Calculated properties

We ran r2SCAN meta-GGA on Ba2Cu3BiO6 (P4/mmm) and found that its unit cell volume (12 atoms) is 181.6 Å³. When Pb2Zn5S5Se2 (R3m) is calculated with PET-OMat-S (machine-learned potential), the volume of the conventional unit cell (hexagonal axes) is 1045 Å³, the number of formula units Z is 3 and the volume per atom is 24.88 Å³. We ran DFT (PBEsol) on Nb6Mo3W (Amm2) and found that its cell volume V (20 atoms) is 331.2 Å³. We ran PBE+D3(BJ) on alpha-SnO (P4/nmm) and found that its unit cell volume is 70.09 Å³, its number of formula units Z is 2 and its volume per atom is 17.52 Å³. When tetragonal Sr2Nb6OF16 (I4/m) is calculated with r2SCAN meta-GGA, the unit-cell volume is 735.5 Å³ and the number of atoms in the cell is 50. We ran MACE-MPA-0 (machine-learned potential) on monoclinic Ta6MnCoC8 (C2/m) and found that its cell volume V (32 atoms) is 329.8 Å³. When rhombohedral TlPF6 (R-3m) is calculated with r2SCAN0, the volume of the conventional unit cell (hexagonal axes) is 361.7 Å³, the number of formula units Z is 3 and the volume per atom is 15.07 Å³. We ran DFT (PBEsol) on orthorhombic Zr3Se2 (Fmmm) and found that its conventional cell volume (Z = 4) is 416.9 Å³. We ran r2SCAN-L on orthorhombic NbVO4 (Pmc21) and found that its cell volume V (Z = 2) is 146.2 Å³. We ran r2SCAN meta-GGA on orthorhombic Ti2B3 (Cmcm) and found that its cell volume V is 186.4 Å³ and its number of formula units Z is 4. We ran r2SCAN meta-GGA on trigonal Rb3Na3Cd6AsP5 (P31m) and found that its cell volume is 469.1 Å³, its number of atoms in the cell is 18 and its volume per atom is 26.06 Å³. When cubic Cs2InGaF6 (Fm-3m) is calculated with r2SCAN meta-GGA, the unit cell volume is 757.2 Å³ and the number of formula units Z is 4.